First-principles data

| crystal | symmetry | system | functional | result |
|---|---|---|---|---|
| TiTaCo2SiP | P-4m2, no. 115 | - | r2SCAN+rVV10 | volume 14 Å³ per atom |
| AgCuHgSiS4 | I-4, no. 82 | vacant Cu site, in the growth limit that most favours this defect | r2SCAN with HSE06 band edges | formation energy with Fermi level in mid gap 0.30 eV |
| C7H9FO3 | P2_12_12_1, no. 19 | - | r2SCAN+rVV10 | field gradient Vzz (F) 28.7 ×10²¹ V/m²; field gradient's asymmetry (F) 0.02 |
| MgCoAl4O8 | F-43m, no. 216 | - | PBEsol+DMFT | largest lasting moment of a d shell in the paramagnet 2.866 μB; largest instantaneous moment of a d shell 2.888 μB |